Computed values

[r2SCAN+U] orthorhombic molybdenum sesquioxide (Pbcn): shear modulus = 71 GPa, Young's modulus = 191 GPa
[HSE06 hybrid DFT] CsRbHfO3 (Pnma): calculated band gap = 5.26 eV
[SevenNet-l3i5+D3(BJ) (machine-learned potential)] monoclinic Se2 Te1 (C2) (remark: doubtful: it relaxed to a cell whose proportions differ from the given one's by over 8%): volume = 27.4 Å³ per atom
[r2SCAN+rVV10] Pnma CaZrO3(010) on Pm-3m CsPbCl3(100): work of separation = 1.07 J/m², shortest distance across = 2.39 Å, interface dipole = -0.521 eV
[r2SCAN meta-GGA] L10 NiCu (P4/mmm), (101) surface: surface energy = 1.81 J/m²
[r2SCAN meta-GGA] tetragonal Al4 Ga2 Nb1 Zr1 (P4mm): energy of formation = -0.45 eV per atom
[r2SCAN meta-GGA] trigonal Al1 Co1 Fe7 Nb3 (P3m1): resistivity times mean free path along worst axis = 34.2 ×10⁻¹⁶ Ω m², spin polarisation of current = -9 %
[r2SCAN meta-GGA] BaCa2Ge2 (P21/m): absorption of a small sphere in water (400 to 700 nm) = 11 μm²/μm³, absorption of a small sphere in water (700 to 1350 nm) = 2.3 μm²/μm³
[r2SCAN+U and HSE06] triclinic Ca1 Fe1 O8 P2 Sr1 (P-1): strongest infrared line = 1093 cm-1, strongest infrared line's intensity = 952 km/mol, total infrared intensity = 8209 km/mol, highest polar longitudinal frequency = 1160 cm-1
[r2SCAN meta-GGA] half-Heusler VCoGe: elastic constant (C11) = 321 GPa, elastic constant (C12) = 130 GPa, elastic constant (C44) = 103 GPa
[r2SCAN meta-GGA] monoclinic Pt4 Si3 Zn1 (Pm): states at the Fermi level per eV per atom of its element (Pt 5d) = 0.18, states at the Fermi level per eV per atom of its element (Zn 3d) = 0.005, states at the Fermi level per eV per atom of its element (Si 3p) = 0.17
[HSEsol] Rb2WOCl5 (I4mm): calculated band gap = 0.00 eV
[r2SCAN + spin-orbit coupling] RbNb4Br11 (Pmma): valence spin splitting = 0.00 meV, valence spin splitting coefficient α = 0.00 eV Å, conduction spin splitting = 0.00 meV, conduction spin splitting coefficient α = 0.00 eV Å
[r2SCAN meta-GGA] tetragonal C2 Ca1 Ru2 (I4/mmm): shear modulus = 52.7 GPa, Young's modulus = 137 GPa, Poisson ratio = 0.30, density = 6.21 g/cm³, hydrostatic bulk modulus = 105 GPa, universal anisotropy index = 5.9
[GAM] tetragonal Ba2 Mg2 O1 P2 (I4/mmm): bulk modulus = 35 GPa
[r2SCAN meta-GGA] BaRh4Si4 (I4/m): shear modulus = 50.7 GPa, Young's modulus = 136 GPa, Poisson ratio = 0.34, density = 7.00 g/cm³, hydrostatic bulk modulus = 142 GPa, universal anisotropy index = 0.49